rhombohedral K4 Mg1 S8 Ti3 (space group R-3m), u: 5.3, j: 0.68, double counting: fixed, bands: r2scan, kelvin: 600 by r²SCAN+DMFT at 600 K with U = 5.3 eV, J = 0.68 eV and a fixed double counting → relative DMFT spectral weight of the magnetic ions at the poorer gap edge (taken as 0 for no gap or a gap set by a wide band) 0.00 %
Cu3(AsO4)2 (space group P-1), double counting: following, bands: pbesol, kelvin: 600 by PBEsol+DMFT at 600 K with no U on the anions → relative DMFT spectral weight of the magnetic ions at the poorer gap edge (taken as 0 for no gap or a gap set by a wide band) 38 %
orthorhombic Al2 Fe1 Y1 (space group Cmcm), double counting: fixed, bands: pbesol, kelvin: 600 by PBEsol+DMFT at 600 K with a fixed double counting → relative DMFT spectral weight of the magnetic ions at the poorer gap edge (taken as 0 for no gap or a gap set by a wide band) 0.00 %
Sr3LaZrNb3O12 (space group C2/c), double counting: following, bands: pbesol, kelvin: 600 by PBEsol+DMFT at 600 K → relative DMFT spectral weight of the magnetic ions at the poorer gap edge (taken as 0 for no gap or a gap set by a wide band) 0.00 %
Y4Fe6NiSi9 (space group C2), double counting: fixed, bands: pbesol, kelvin: 600 by PBEsol+DMFT at 600 K with a fixed double counting → relative DMFT spectral weight of the magnetic ions at the poorer gap edge (taken as 0 for no gap or a gap set by a wide band) 0.00 %
Sc4FeAl3 (space group P4/mmm) by r²SCAN+DMFT at 600 K with a fixed double counting → relative DMFT spectral weight of the magnetic ions at the poorer gap edge (taken as 0 for no gap or a gap set by a wide band) 0.00 %, average long-lived magnetic moment of the Fe atoms from DMFT 0.06 Bohr magnetons
tetragonal Ba1 Na1 Nb2 O6 (space group P4/mmm), double counting: following, bands: pbesol, kelvin: 600 by PBEsol+DMFT at 600 K → relative DMFT spectral weight of the magnetic ions at the poorer gap edge (taken as 0 for no gap or a gap set by a wide band) 0.00 %
hexagonal Fe1 Ru1 (space group P-6m2), double counting: fixed, bands: r2scan, kelvin: 600 by r²SCAN+DMFT at 600 K with a fixed double counting → relative DMFT spectral weight of the magnetic ions at the poorer gap edge (taken as 0 for no gap or a gap set by a wide band) 0.00 %